Q: What does a learned potential, harmonic, on a structure that the potential relaxed and DFT didn't give for ScNiAl$_{2}$ intermetallic (Cmcm, no. 63)?
A: The ratio of the lowest phonon gap's upper edge to its lower (1 if there is no gap) by a learned potential is 1.1, the zero-point energy by a learned potential is 43.3 meV per atom and the vibrational entropy at 298 K by a learned potential is 100.4 J/(mol K).

Q: What does a learned potential, harmonic, on a structure that the potential relaxed and DFT didn't give for copper titanium oxide (CuTiO$_{3}$) (C2/m, no. 12)?
A: The ratio of the lowest phonon gap's upper edge to its lower (1 if there is no gap) by a learned potential is 1, the zero-point energy by a learned potential is 69.8 meV per atom and the vibrational entropy at 298 K by a learned potential is 89.0 J/(mol K).

Q: What does a learned potential, harmonic, on a structure that the potential relaxed and DFT didn't give for sodium magnesium manganese fluoride (Na$_{2}$MgMnF$_{6}$) (P2$_{1}$/c, no. 14)?
A: The ratio of the lowest phonon gap's upper edge to its lower (1 if there is no gap) by a learned potential is 1, the zero-point energy by a learned potential is 47.9 meV per atom and the vibrational entropy at 298 K by a learned potential is 249 J/(mol K).

Q: What does a learned potential, harmonic, on a structure that the potential relaxed and DFT didn't give for Si5As6H2 (I-43m)?
A: The ratio of the lowest phonon gap's upper edge to its lower (1 if there is no gap) by a learned potential is 1.07, the zero-point energy by a learned potential is 70.4 meV per atom and the vibrational entropy at 298 K by a learned potential is 313 J/(mol K).

Q: What does a learned potential, harmonic, on a structure that the potential relaxed and DFT didn't give for Sr3Fe2O5 (Immm)?
A: The ratio of the lowest phonon gap's upper edge to its lower (1 if there is no gap) by a learned potential is 1, the zero-point energy by a learned potential is 49.5 meV per atom and the vibrational entropy at 298 K by a learned potential is 241 J/(mol K).

Task: estimate the PET-MAD, harmonic, on a structure that the potential relaxed and DFT didn't result for palladium indium selenide (PdIn$_{2}$Se$_{4}$) (P4/mcc, no. 124).
Answer: ratio of the lowest phonon gap's upper edge to its lower (1 if there is no gap) by a learned potential 1.16, zero-point energy by a learned potential 25.0 meV per atom and vibrational entropy at 298 K by a learned potential 282.1 J/(mol K)

Task: estimate the PET-MAD, harmonic, on a structure that the potential relaxed and DFT didn't result for Sr$_{2}$GeO$_{3}$ (P2$_{1}$/c, no. 14).
Answer: ratio of the lowest phonon gap's upper edge to its lower (1 if there is no gap) by a learned potential 1.19, zero-point energy by a learned potential 48.7 meV per atom and vibrational entropy at 298 K by a learned potential 159.0 J/(mol K)

Task: estimate the PET-MAD, harmonic, on a structure that the potential relaxed and DFT didn't result for Sr$_{2}$HfZn intermetallic (Pmma, no. 51).
Answer: ratio of the lowest phonon gap's upper edge to its lower (1 if there is no gap) by a learned potential 1, zero-point energy by a learned potential 17.4 meV per atom and vibrational entropy at 298 K by a learned potential 189.2 J/(mol K)

Q: What does a learned potential, harmonic, on a structure that the potential relaxed and DFT didn't give for Lu$_{2}$SiI$_{2}$ (R$\bar{3}$m, no. 166)?
A: The ratio of the lowest phonon gap's upper edge to its lower (1 if there is no gap) by a learned potential is 1.67, the zero-point energy by a learned potential is 24.4 meV per atom and the vibrational entropy at 298 K by a learned potential is 208.5 J/(mol K).

Q: What does a learned potential, harmonic, on a structure that the potential relaxed and DFT didn't give for Sr(CF$_{4}$)$_{6}$(PF$_{6}$)$_{2}$ (R$\bar{3}$, no. 148)?
A: The ratio of the lowest phonon gap's upper edge to its lower (1 if there is no gap) by a learned potential is 1.19, the zero-point energy by a learned potential is 90.9 meV per atom and the vibrational entropy at 298 K by a learned potential is 1134 J/(mol K).

Q: What does PET-MAD, harmonic, on a structure that the potential relaxed and DFT didn't give for Hf$_{2}$SiN$_{4}$ (Pnma, no. 62)?
A: The ratio of the lowest phonon gap's upper edge to its lower (1 if there is no gap) by a learned potential is 1.03, the zero-point energy by a learned potential is 81.3 meV per atom and the vibrational entropy at 298 K by a learned potential is 116.9 J/(mol K).

Task: estimate the PET-MAD, harmonic, on a structure that the potential relaxed and DFT didn't result for yttrium magnesium oxide (Y$_{2}$Mg$_{2}$O$_{5}$) (P$\bar{3}$m1, no. 164).
Answer: ratio of the lowest phonon gap's upper edge to its lower (1 if there is no gap) by a learned potential 1, zero-point energy by a learned potential 65.4 meV per atom and vibrational entropy at 298 K by a learned potential 162.9 J/(mol K)

Q: What does PET-MAD, harmonic, on a structure that the potential relaxed and DFT didn't give for tantalum cobalt silicide (TaCoSi$_{2}$) (Cmce, no. 64)?
A: The ratio of the lowest phonon gap's upper edge to its lower (1 if there is no gap) by a learned potential is 1.03, the zero-point energy by a learned potential is 45.9 meV per atom and the vibrational entropy at 298 K by a learned potential is 100.8 J/(mol K).

Q: What does PET-MAD, harmonic, on a structure that the potential relaxed and DFT didn't give for tungsten silicide (WSi$_{3}$) (Pmma, no. 51)?
A: The ratio of the lowest phonon gap's upper edge to its lower (1 if there is no gap) by a learned potential is 1, the zero-point energy by a learned potential is 54.5 meV per atom and the vibrational entropy at 298 K by a learned potential is 83.6 J/(mol K).

Q: What does a learned potential, harmonic, on a structure that the potential relaxed and DFT didn't give for rock-salt ScS (Fm-3m)?
A: The ratio of the lowest phonon gap's upper edge to its lower (1 if there is no gap) by a learned potential is 1.49, the zero-point energy by a learned potential is 42.9 meV per atom and the vibrational entropy at 298 K by a learned potential is 52.4 J/(mol K).

Task: estimate the a learned potential, harmonic, on a structure that the potential relaxed and DFT didn't result for barium strontium arsenide (Ba$_{2}$SrAs$_{2}$) (P2$_{1}$/c, no. 14).
Answer: ratio of the lowest phonon gap's upper edge to its lower (1 if there is no gap) by a learned potential 1, zero-point energy by a learned potential 18.9 meV per atom and vibrational entropy at 298 K by a learned potential 230.5 J/(mol K)

Q: What does PET-MAD, harmonic, on a structure that the potential relaxed and DFT didn't give for indium molybdenum nitride (InMo$_{2}$N$_{3}$) (P$\bar{6}$m2, no. 187)?
A: The ratio of the lowest phonon gap's upper edge to its lower (1 if there is no gap) by a learned potential is 1.43, the zero-point energy by a learned potential is 68.0 meV per atom and the vibrational entropy at 298 K by a learned potential is 111.0 J/(mol K).

Task: estimate the a learned potential, harmonic, on a structure that the potential relaxed and DFT didn't result for B$_{4}$C (Cm, no. 8).
Answer: ratio of the lowest phonon gap's upper edge to its lower (1 if there is no gap) by a learned potential 1.06, zero-point energy by a learned potential 141.0 meV per atom and vibrational entropy at 298 K by a learned potential 25.5 J/(mol K)
Experiment gives B4C (R-3m) a standard entropy of 27.13 J/(mol K) (298 K).

Q: What does PET-MAD, harmonic, on a structure that the potential relaxed and DFT didn't give for ScGaTe2Se (Pnma)?
A: The ratio of the lowest phonon gap's upper edge to its lower (1 if there is no gap) by a learned potential is 1.05, the zero-point energy by a learned potential is 25.4 meV per atom and the vibrational entropy at 298 K by a learned potential is 197.0 J/(mol K).

Task: estimate the PET-OMat, harmonic, on a structure that the potential relaxed and DFT didn't result for CuCo2Se3 (C2/m).
Answer: ratio of the lowest phonon gap's upper edge to its lower (1 if there is no gap) by a learned potential 1, zero-point energy by a learned potential 28.8 meV per atom and vibrational entropy at 298 K by a learned potential 208.8 J/(mol K)

Task: estimate the a learned potential, harmonic, on a structure that the potential relaxed and DFT didn't result for hafnium cobalt arsenide (Hf$_{2}$CoAs) (P2$_{1}$/m, no. 11).
Answer: ratio of the lowest phonon gap's upper edge to its lower (1 if there is no gap) by a learned potential 1.06, zero-point energy by a learned potential 29.0 meV per atom and vibrational entropy at 298 K by a learned potential 138.4 J/(mol K)

Task: estimate the PET-MAD, harmonic, on a structure that the potential relaxed and DFT didn't result for scandium gallium nitride (Sc$_{2}$Ga$_{3}$N$_{5}$) (Pmn2$_{1}$, no. 31).
Answer: ratio of the lowest phonon gap's upper edge to its lower (1 if there is no gap) by a learned potential 1, zero-point energy by a learned potential 73.9 meV per atom and vibrational entropy at 298 K by a learned potential 162 J/(mol K)

Task: estimate the a learned potential, harmonic, on a structure that the potential relaxed and DFT didn't result for Sr$_{2}$(O$_{2}$)F$_{2}$ (C2/m, no. 12).
Answer: ratio of the lowest phonon gap's upper edge to its lower (1 if there is no gap) by a learned potential 2.03, zero-point energy by a learned potential 48.2 meV per atom and vibrational entropy at 298 K by a learned potential 150.6 J/(mol K)

Q: What does PET-MAD, harmonic, on a structure that the potential relaxed and DFT didn't give for SrGeO2 (Pbcm)?
A: The ratio of the lowest phonon gap's upper edge to its lower (1 if there is no gap) by a learned potential is 1.03, the zero-point energy by a learned potential is 51.5 meV per atom and the vibrational entropy at 298 K by a learned potential is 103.2 J/(mol K).